Computed values

Crystal & Symmetry & Method & Energy at which direct absorption first reaches 1 per micrometre [eV] & Theoretical energy difference ΔE (absorption onset minus band gap) [eV] & Energy at which direct absorption first reaches 10 per micrometre [eV] & Direct optical absorption coefficient α at λ = 589 nm [per μm] & Ideal solar cell efficiency for a 0.5 μm thick absorber with direct absorption only [%] \\
\hline
beta-zirconium chloronitride & - & r²SCAN+rVV10 shifted to the HSE06 gap & 3.82 & 1.09 & 4.04 & 0.00 & 0.7 \\
C$_{26}$H$_{34}$N$_{4}$O$_{6}$S$_{2}$ & P-1, No. 2 & r²SCAN+rVV10 shifted to the HSE06 gap & 4.27 & 0.01 & 4.31 & 0.00 & 0.0 \\